Computed values

1. La4 P2 Te1 (#166): r2SCAN+rVV10 total spin moment (SOC included) 2.32 μB per formula unit
2. (100) Ni1 Sn1 surface (#12): RPBE H adsorption energy (RPBE) -0.38 eV
3. Cr1 Cu1 F6 Rb1 (#5): r2SCAN+U formation energy from the elements -2.70 eV per atom
4. Ga1 P2 Zr6 (#189), (0001) plane strained biaxially by +1.5%: LDA+SOC cell volume per atom 18.6 Å³/atom